We ran HSE on Ti4ZnInO2 (P-6m2) and found that its unit cell volume (Z = 1) is 107.7 Å³ and its volume per atom is 13.46 Å³.

When MnIr7 (Fm-3m, no. 225) is calculated with MS0 (remark: not the ground state), the volume of the unit cell is 435.8 Å³ and the number of atoms in the cell is 32.

When MoVSe4 (Pmma) is calculated with BEEF-vdW, the conventional cell volume is 260.0 Å³ and the number of formula units Z is 2.

We ran r2SCAN+rVV10 on Y2Se3 (Fddd) and found that its unit-cell volume is 2286 Å³ and its number of formula units Z is 16.

We ran r2SCAN+SOC on WMoRu5Rh (Amm2, no. 38) and found that its unit cell volume is 224.1 Å³ and its number of atoms in the cell is 16.

We ran HSE on KBe4Sb3 (P4/mmm, no. 123) and found that its conventional cell volume is 174.4 Å³, its number of formula units Z is 1 and its volume per atom is 21.80 Å³.

When Sr2HfSnO6 (I4/m, no. 87) is calculated with GGA-PBEsol, the cell volume (20 atoms) is 266.9 Å³.

When Rb3PaNp2Se6 (C2/m, no. 12) is calculated with r2SCAN+rVV10, the cell volume (Z = 2) is 758.2 Å³ and the volume per atom is 31.59 Å³.